Calculated properties

At the r2SCAN level, orthorhombic Pb$_2$Pa$_2$S$_7$ [Imm2, no. 44] shows a mean electron mass of 10.00 m_e.

According to r²SCAN+rVV10, K2AcBiTe4 [P2/m] has a mean electron mass of 0.29 m_e.

According to r²SCAN+U, tetragonal CuNiFeF$_6$ [P4$_2$nm, no. 102] has a mean electron mass of 6.70 m_e.

At the HSE06 level, monoclinic GeSi$_5$ [P2/c, no. 13] (biaxially strained by +3% in the (001) plane) shows a mean electron mass of 0.27 m_e.

According to r²SCAN+U, triclinic Zn$_2$Mn(PO$_4$)$_2$ [P$\bar{1}$, no. 2] has a mean electron mass of 0.45 m_e.

At the r2SCAN level, monoclinic Pb$_2$Te$_3$ [C2/c, no. 15] (remark: doubtful) shows a mean electron mass of 0.23 m_e.

At the HISS level, monoclinic C$_{10}$H$_6$Ga$_2$F$_4$N$_4$ [C2/m, no. 12] (-1.5% [001] uniaxial strain) shows a mean electron mass of 3.58 m_e.

According to r²SCAN+rVV10, K3CePu2Se6 [C2/m] has a mean electron mass of 17.00 m_e.

According to r²SCAN+rVV10, triclinic C$_{16}$H$_{15}$NO$_2$S [P$\bar{1}$, no. 2] has a mean electron mass of 20.00 m_e.

According to PBEsol+SOC, tetragonal K$_2$AuH$_5$ [I4mm, no. 107] has a mean electron mass of 0.76 m_e.

According to PBEsol, tetragonal MgIn$_2$GeN$_4$ [I$\bar{4}$2m, no. 121] has a mean electron mass of 0.11 m_e.

At the r²SCAN+rVV10 level, C2H10Ga2Ge4N2O12 [P-1] shows a mean electron mass of 0.58 m_e.